Simulation summary

orthorhombic Ag₅F₃I₂ (Immm) / PBE+D3(BJ) / unit cell volume: 386.6 Å³ / number of atoms in the cell: 20
AlGaTa2O8 (Cm) / hybrid DFT (HSE06) / conventional cell volume: 290.3 Å³ / number of formula units Z: 2
trigonal indium gallium phosphide (InGaP₂) (P3m1) / DFT (r2SCAN) / cell volume V: 275.3 Å³ / number of formula units Z: 3
trigonal cesium sodium chloride (Cs₂NaCl₃) (P-3m1) / DFT-PBEsol / unit cell volume: 203.1 Å³ / number of atoms in the cell: 6
tetragonal lanthanum molybdenum nitride (LaMoN₃) (P4mm) / DFT (r2SCAN) / unit-cell volume (Z = 1): 68.45 Å³
monoclinic rubidium copper tin oxide (Rb₃CuSnO₅) (P2₁/m) / r2SCAN+rVV10 / unit-cell volume (Z = 2): 379.0 Å³
rhombohedral bismuth antimonide (BiSb) (R3m) / rev-vdW-DF2 / cell volume V (hexagonal axes): 201.6 Å³ / number of atoms in the cell: 6
CaF2-type CoSi₂ / DFT (LDA) / volume of the unit cell (12 atoms): 147.8 Å³
Ca6Lu3Ir (P63/mmc) / DFT (r2SCAN) / unit cell volume (20 atoms): 716.8 Å³
hexagonal scandium nickel boride (ScNi₃B₂) (P6₂22) / DFT (r2SCAN) / cell volume V: 182.2 Å³ / number of atoms in the cell: 18
hexagonal rhodium iridium boride (RhIrB₂) (P-6m2) / DFT (r2SCAN) / conventional cell volume (4 atoms): 41.20 Å³
tetragonal titanium niobium vanadium nitride (Ti₂Nb₂VN₅) (I4mm) / PET-OMat-S (machine-learned potential) / volume of the conventional unit cell: 202.8 Å³ / number of atoms in the cell: 20